Calculated properties

1. Mg4Pt7Si6 in Im-3m: r2SCAN average QTAIM charge of Mg 1.67 e, average QTAIM charge of Pt -1.53 e, average QTAIM charge of Si 0.67 e
2. Ba6Lu2W3O18 in R-3m: r2SCAN average QTAIM charge of Ba 1.61 e, average QTAIM charge of Lu 2.18 e, average QTAIM charge of W 3.11 e, average QTAIM charge of O -1.30 e
3. Ag2Na2NpS4 in #12: r2SCAN average QTAIM charge of Na 0.87 e, average QTAIM charge of Ag 0.31 e, average QTAIM charge of Np 2.00 e, average QTAIM charge of S -1.09 e
4. LaMg2AuIn in I4mm: r2SCAN average QTAIM charge of La 1.52 e, average QTAIM charge of Mg 1.42 e, average QTAIM charge of Au -2.51 e, average QTAIM charge of In -1.84 e
5. C3Ge3Mo4V2 in #15: r2SCAN average QTAIM charge of V 1.29 e, average QTAIM charge of Mo 0.98 e, average QTAIM charge of Ge -0.59 e, average QTAIM charge of C -1.57 e
6. In5LuRh in #123: r2SCAN average QTAIM charge of Lu 1.44 e, average QTAIM charge of Rh -0.98 e, average QTAIM charge of In -0.09 e
7. CsPuS4V in #11: r2SCAN+rVV10 average QTAIM charge of Cs 0.83 e, average QTAIM charge of Pu 1.81 e, average QTAIM charge of V 1.52 e, average QTAIM charge of S -1.04 e
8. IO6Rb2Y in #166: r2SCAN average QTAIM charge of Rb 0.87 e, average QTAIM charge of Y 2.24 e, average QTAIM charge of I 3.64 e, average QTAIM charge of O -1.27 e
9. Bi8CoPt3 in #10: r2SCAN+rVV10 average QTAIM charge of Co -0.20 e, average QTAIM charge of Pt -0.86 e, average QTAIM charge of Bi 0.35 e
10. GdCo9Si2 in I41/amd: r2SCAN average QTAIM charge of Gd 1.60 e, average QTAIM charge of Co -0.21 e, average QTAIM charge of Si 0.15 e
11. CePaRb2Se4 in #10: r2SCAN+rVV10 average QTAIM charge of Rb 0.78 e, average QTAIM charge of Ce 1.75 e, average QTAIM charge of Pa 1.95 e, average QTAIM charge of Se -1.32 e
12. Ca2Pt2Rh in #71: r2SCAN average QTAIM charge of Ca 1.40 e, average QTAIM charge of Rh -0.64 e, average QTAIM charge of Pt -1.08 e
13. Co6Ga6Hf in #71: r2SCAN average QTAIM charge of Hf 1.63 e, average QTAIM charge of Co -0.22 e, average QTAIM charge of Ga -0.05 e
14. Mg5InSn2 in Immm: r2SCAN average QTAIM charge of In -0.99 e, average QTAIM charge of Sn -2.19 e
15. Au2Ba3Bi2 in #12: r2SCAN+rVV10 average QTAIM charge of Ba 1.28 e, average QTAIM charge of Au -0.81 e, average QTAIM charge of Bi -1.10 e
16. C7H7N2NdO8 in #2: r2SCAN+rVV10 average QTAIM charge of Nd 2.34 e, average QTAIM charge of C 1.08 e, average QTAIM charge of O -1.27 e, average QTAIM charge of N -1.29 e, average QTAIM charge of H 0.41 e
17. Fe4P3 in #12: r2SCAN average QTAIM charge of Fe 0.49 e, average QTAIM charge of P -0.65 e
18. Ti5MoGa3 in P63/mcm: r2SCAN average QTAIM charge of Ti 0.93 e, average QTAIM charge of Mo -0.32 e, average QTAIM charge of Ga -1.44 e
19. Rb2TlAlF6 in Fm-3m: r2SCAN average QTAIM charge of Rb 0.91 e, average QTAIM charge of Tl 0.88 e, average QTAIM charge of Al 2.63 e, average QTAIM charge of F -0.89 e
20. α-NaO5PTi: r2SCAN average QTAIM charge of Na 0.90 e, average QTAIM charge of Ti 2.39 e, average QTAIM charge of P 3.88 e, average QTAIM charge of O -1.43 e
21. As2FeLaNi in #119: r2SCAN average QTAIM charge of La 1.55 e, average QTAIM charge of Fe 0.44 e, average QTAIM charge of Ni -0.07 e, average QTAIM charge of As -0.96 e
22. Mg6RhPd5 in Cmmm: r2SCAN average QTAIM charge of Mg 1.58 e, average QTAIM charge of Rh -1.78 e, average QTAIM charge of Pd -1.54 e
23. C7H2Cl3N in P21/c: r2SCAN+rVV10 average QTAIM charge of C 0.28 e, average QTAIM charge of H 0.13 e, average QTAIM charge of N -1.61 e, average QTAIM charge of Cl -0.19 e
24. Ga2Na7P5 in #11: r2SCAN average QTAIM charge of Na 0.81 e, average QTAIM charge of Ga 0.73 e, average QTAIM charge of P -1.43 e